{"formula": "Zr5CSb3", "sg": "P6_3/mcm, No. 193", "case": "121Sb Mössbauer spectrum", "xc": "r²SCAN", "Sb isomer shift relative to InSb [mm/s]": 1.77, "Sb quadrupole coupling constant [mm/s]": 6.62, "electric field gradient Vzz at Sb [×10²¹ V/m²]": -15.1, "EFG asymmetry parameter η at the Sb site": 0.89}
{"formula": "Pb2GdSbO6", "sg": "C2/m, No. 12", "case": "121Sb Mössbauer spectrum", "xc": "r²SCAN", "Sb isomer shift relative to InSb [mm/s]": 8.18, "Sb quadrupole coupling constant [mm/s]": 2.53, "electric field gradient Vzz at Sb [×10²¹ V/m²]": -5.77, "EFG asymmetry parameter η at the Sb site": 0.16}